Ni2Si3Zr2 (#63) | DFT (r2SCAN) | mean interband ε2 from 800 to 2500 nm 35
C4H4Br4O4Pb3 (#60) | r2SCAN+rVV10 | nearest neighbours (H–C) 1.09 Å | nearest neighbours (C–O) 1.26 Å | nearest neighbours (Pb–O) 2.53 Å | nearest neighbours (H–Br) 2.74 Å
F2La2NiO3 (#66), neutral vacancy on the Ni sublattice (V_Ni), μ_Ni at the Ni-rich limit | r2SCAN+U | change of net moment 0.0 μB
Ba2Sc2Sb2P (I4/mmm) | r2SCAN+rVV10 | permittivity at 633 nm (ε1) 10 | permittivity at 633 nm (ε2) 9.6
CoNbPt2 (#59) | DFT (r2SCAN) | volume 14.7 Å³ per atom
glassy calcium aluminum silicon oxide (Al/(Ca+Al+Si) = 0.38, Si/(Ca+Al+Si) = 0.22) | r2SCAN+rVV10 (remark: a learned potential made the glass) | electronic dielectric constant 2.74 | static dielectric constant 9.66
Fm-3m SrO(100) on P42/mnm MnF2(100) | r2SCAN+rVV10 with HSE06 band edges | valence offset (film less substrate) 1.18 eV | conduction offset (film less substrate) 1.14 eV
CaGa4O7 (#15) | DFT (r2SCAN) | bulk modulus 114 GPa